Calculated properties

r²SCAN gives Ca2AuGa7 [P-4m2] a reflectance at 450 nm of 62 %, a reflectance at 550 nm of 60 %, a reflectance at 633 nm of 59 % and a reflectance at 650 nm of 59 %. r²SCAN gives MgZn11Al [C2/m] a reflectance at 450 nm of 82 %, a reflectance at 550 nm of 81 %, a reflectance at 633 nm of 81 % and a reflectance at 650 nm of 81 %. r²SCAN predicts that orthorhombic Ag1 Cu3 Sr4 [#25] has a reflectance at 450 nm of 51 %, a reflectance at 550 nm of 64 %, a reflectance at 633 nm of 65 % and a reflectance at 650 nm of 65 %. r²SCAN gives tetragonal Nb1 Rh5 Sc4 [#123] a reflectance at 450 nm of 34 %, a reflectance at 550 nm of 47 %, a reflectance at 633 nm of 58 % and a reflectance at 650 nm of 59 %.